First-principles data

Meep, on r2SCAN+rVV10 run on tetragonal La₅Sb₄S (I4/m) finished: wire-grid polarizer extinction ratio at 248 nm = 33.5 dB, optical transmission through the wire-grid polarizer (WGP) at 248 nm = 44 %